Crystal	Symmetry	Case	experiment	Method	Remark	net magnetization [μ_B/atom]
Ca5MgHfO8	Immm, orthorhombic	-	-	HSE06 hybrid DFT	-	0.00
NaEuAg2In4	Amm2, orthorhombic	-	-	r2SCAN meta-GGA	-	0.89
Ag2Fe2Rh8AlGa3	I4/mmm, tetragonal	-	-	r2SCAN meta-GGA	-	0.61
CsEuTe3O8	P-1, triclinic	-	-	r2SCAN meta-GGA	-	0.46
BaGdS2	R-3m, rhombohedral	(0001) biaxial strain, ε = -1.2%	-	r2SCAN meta-GGA	-	1.77
antiperovskite Co3MgC	Pm-3m, cubic	-	-	LDA (VWN)	-	0.18
RuO2 (ruthenium dioxide)	P2_1/c, monoclinic	-	-	r2SCAN meta-GGA	-	0.00
FrOsF6	R-3m, rhombohedral	-	-	r2SCAN meta-GGA	-	0.38
(C2H7ON4)(C2N3)	C2/c, monoclinic	-	-	r²SCAN+rVV10	-	0.00
WO2F	C2/c, monoclinic	-	-	r²SCAN+U	-	0.00
NaLiZn4In2Te8	Pm, monoclinic	-	-	HSE06 hybrid DFT	-	0.00
Fe6Co3SiGe2	C2/m, monoclinic	-	-	DFT-LDA	-	1.28
SrFe2Se6	P-31m	at 0.5 GPa	-	HSE06 hybrid DFT	doubtful: the cell's symmetry or starting geometry may have kept it from a lower structure	0.51
Sr3CaRhO6	R-3c, rhombohedral	-	-	r2SCAN meta-GGA	-	0.09
Ca4MgNi3H12	Im-3m, cubic	-	-	r2SCAN meta-GGA	-	0.00
CoGeS4	R-3m	-	-	r²SCAN+rVV10	the magnetic order is undecided	0.04
RuCo5	Cmmm	-	-	DFT-LDA	-	1.06
β-tin monosulfide	Cmcm, orthorhombic	-	-	HSE06+D3	-	0.00
triple perovskite LiBa3Os2O9	-	-	-	r2SCAN meta-GGA	-	0.20
NiNb2O6 (nickel niobate)	C2/m, monoclinic	-	-	MVS	-	0.22
Fe3Al (triiron aluminide)	Fm-3m, cubic	(001) biaxial strain, ε = +2%	unstrained Fe3Al (Fm-3m): saturation moment per atom = 1.3 μB	DFT (PBEsol)	-	1.47
Sn2C	P3m1	-	-	r2SCAN meta-GGA	the magnetic order is undecided	0.02
V(PO4)(OH)	P-1, triclinic	-	-	r²SCAN+U	-	0.12
MnGa2S4 (manganese thiogallate)	I-4, tetragonal	(001) biaxial strain, ε = -1.5%	-	HSE06 hybrid DFT	-	0.71